La₂S₂HF (P6̄m2, no. 187) was studied in DFT-HSE06, where its unit cell volume equals 112.6 Å³, its number of atoms in the cell equals 6 and its volume per atom equals 18.77 Å³.
TiOF (P4/mmm, no. 123) was studied in DFT-r2SCAN, where its unit cell volume (3 atoms) equals 32.10 Å³.
Within DFT-r2SCAN, NaZn₁₃ (Fm3̄c, no. 226) is found to have a unit cell volume of 1756 Å³, a number of formula units Z of 8 and a volume per atom of 15.68 Å³.
Si₂CGe (Pmn2₁, no. 31) was studied in SevenNet-0 (machine-learned potential), where its unit cell volume (8 atoms) equals 118.5 Å³ and its volume per atom equals 14.81 Å³.
CsSmCdS3 (Cmcm) was studied in DFT-r2SCAN, where its unit cell volume equals 717.6 Å³, its number of atoms in the cell equals 24 and its volume per atom equals 29.90 Å³.
PbSnS₂ (R3̄m, no. 166) was studied in DFT-PBEsol, where its unit cell volume (hexagonal axes) equals 296.0 Å³ and its number of formula units Z equals 3.
AgLaTiO4 (P4/nmm) was studied in PET-MAD-S 1.6 (machine-learned potential), where its unit cell volume (14 atoms) equals 195.0 Å³.
Ba6MoWO12 (R-3) was studied in DFT-HSE06, where its unit cell volume (hexagonal axes, 60 atoms) equals 1098 Å³.
BPTe₄ (I222, no. 23) was studied in PBE+D3(BJ), where its unit cell volume (12 atoms) equals 334.6 Å³.
Within r2SCAN+rVV10, C₁₂H₈AgN₃O₃S (P1̄, no. 2) is found to have a unit cell volume (56 atoms) of 580.7 Å³ and a volume per atom of 10.37 Å³.
Within DFT-PBEsol, Au₄TeSe₅ (I4/m, no. 87) is found to have a unit cell volume (20 atoms) of 413.6 Å³.
Mg3Rh4B2 (P2/m) was studied in DFT-r2SCAN, where its unit cell volume equals 116.9 Å³, its number of atoms in the cell equals 9 and its volume per atom equals 12.99 Å³.